Task: estimate the r2SCAN meta-GGA result for Sc5Ge3S (space group P6_3/mcm).
Answer: V/N 19.1 Å^3/atom

Task: estimate the r2SCAN meta-GGA result for Sc2NiP2 (space group P6_3/mmc).
Answer: real part of the dielectric function at 633 nm 5.9 and ε″(633 nm) 9.9